DFT (LDA) gives NbW₄Mo₅ [No. 123] a volume of the unit cell of 154.1 Å³ and a number of atoms in the cell of 10.

EAM (force field) gives Zr₂FePd₃ [No. 166] a unit cell volume (hexagonal axes) of 300.3 Å³ and a number of formula units Z of 3.

DFT-r2SCAN predicts that Ba₃CaPd₈ [No. 160] has a unit-cell volume (hexagonal axes) of 750.2 Å³ and a number of formula units Z of 3.

revTPSS gives GdFeO3-type barium zirconium sulfide a cell volume V (Z = 4) of 500.6 Å³.

MACE-MPA-0 (machine-learned potential) predicts that CdZn₃SeTe₃ [No. 156] has a volume of the unit cell of 240.2 Å³ and a number of formula units Z of 1.

DFT-r2SCAN predicts that NaBeBO₃ [No. 2] has a cell volume of 116.8 Å³ and a number of atoms in the cell of 12.

rev-vdW-DF2 predicts that Mo₂STe₃ [No. 156] has a cell volume V of 281.2 Å³ and a number of formula units Z of 2.

DFT-PBEsol gives MoWFe6Si4 [I4/mmm] a unit-cell volume (24 atoms) of 266.7 Å³.

DFT-PBE gives SnSi₃ [No. 156] a volume of the conventional unit cell (8 atoms) of 191.3 Å³.

DFT-PBEsol gives PbGeSi14 [P-42m] a volume of the conventional unit cell (16 atoms) of 338.0 Å³ and a volume per atom of 21.12 Å³.

PET-MAD-S 1.6 (machine-learned potential) gives In₃GaTe₄ [No. 65] a volume of the unit cell (16 atoms) of 466.3 Å³.

DFT-PBEsol gives NbCoSi [No. 166] a unit cell volume (hexagonal axes) of 268.2 Å³ and a number of formula units Z of 6.

revTPSS gives ilmenite-type sodium bismuthate a volume of the unit cell (hexagonal axes, 30 atoms) of 443.1 Å³.

DFT-HSE06 gives CaBeSiO4 [I-4] a conventional cell volume (Z = 2) of 161.8 Å³.

MACE-MPA-0 (machine-learned potential) gives SnSi₂S₆ [No. 5] a unit cell volume of 441.9 Å³, a number of atoms in the cell of 18 and a volume per atom of 24.55 Å³.

MACE-MPA-0 (machine-learned potential) predicts that Ta₄Pd [No. 69] has a unit cell volume of 351.1 Å³ and a number of formula units Z of 4.

MACE-MPA-0+D3(BJ) (machine-learned potential) predicts that InAl₃O₆ [No. 8] has a conventional cell volume (20 atoms) of 217.3 Å³.

EAM (force field) predicts that titanium [No. 225] has a volume of the unit cell of 71.39 Å³ and a number of atoms in the cell of 4.

BLYP predicts that Nb6RuAu [Pm-3] has a unit-cell volume (Z = 1) of 146.1 Å³.

DFT-r2SCAN gives lithium ditungstate [No. 14] a conventional cell volume (Z = 4) of 550.4 Å³.

DFT-PBE predicts that Ho₃Cr₆NiC₂ [No. 40] has a unit cell volume (48 atoms) of 697.4 Å³.

PET-MAD-S 1.6 (machine-learned potential) predicts that GaAlNAs [No. 31] has a volume of the conventional unit cell of 124.2 Å³ and a number of atoms in the cell of 8.

DFT-r2SCAN gives K2NiF4-type rubidium tetrafluorozincate a unit-cell volume of 233.8 Å³ and a number of formula units Z of 2.

RPBE+SOC predicts that SrZn₂Sb₂ [No. 164] has a unit cell volume of 145.1 Å³ and a number of formula units Z of 1.

PET-MAD-S 1.6 (machine-learned potential) predicts that V₄W₃ [No. 12] has a conventional cell volume of 203.4 Å³ and a number of formula units Z of 2.

PET-OMAD-S (machine-learned potential) predicts that CuAg₃I₄ [No. 215] has a volume of the unit cell (Z = 1) of 254.1 Å³ and a volume per atom of 31.76 Å³.

r2SCAN+rVV10 predicts that K₂PdTe [No. 63] has a conventional cell volume (Z = 4) of 486.6 Å³ and a volume per atom of 30.41 Å³.

DFT-r2SCAN gives Rb₂PbCd₂Se₄ [No. 12] a volume of the unit cell of 569.2 Å³, a number of atoms in the cell of 18 and a volume per atom of 31.62 Å³.

DFT-r2SCAN predicts that ErTmO₂Se [No. 11] has a conventional cell volume (10 atoms) of 177.3 Å³.

DFT-PBEsol predicts that MgZnO₂ [No. 156] has a conventional cell volume (4 atoms) of 47.31 Å³.

PET-OMat-S (machine-learned potential) gives LaCo₂AsN [No. 63] a conventional cell volume of 291.1 Å³, a number of formula units Z of 4 and a volume per atom of 14.55 Å³.

r2SCAN+U predicts that SrMnGa₂O₆ [No. 12] has a cell volume of 258.8 Å³ and a number of formula units Z of 2.